Computed values

RbCeMgTe$_3$ (space group Cmcm, #63) by r²SCAN+rVV10 → main component V$_{zz}$ of the EFG tensor at Rb 0.32 ×10²¹ V/m², EFG asymmetry parameter η at the Rb site 0.85, size of the Rb NMR quadrupolar coupling C$_Q$ 1.03 MHz, highest-frequency Rb NQR line 0.573 MHz, main component V$_{zz}$ of the EFG tensor at Mg -0.96 ×10²¹ V/m², EFG asymmetry parameter η at the Mg site 0.07
LiAgCeCl$_6$ (space group P-31c, #163) by r²SCAN+rVV10 → main component V$_{zz}$ of the EFG tensor at Ce 3.29 ×10²¹ V/m², EFG asymmetry parameter η at the Ce site 0.00, main component V$_{zz}$ of the EFG tensor at Cl 5.67 ×10²¹ V/m², EFG asymmetry parameter η at the Cl site 0.82, size of the Cl NMR quadrupolar coupling C$_Q$ 11.2 MHz, highest-frequency Cl NQR line 6.20 MHz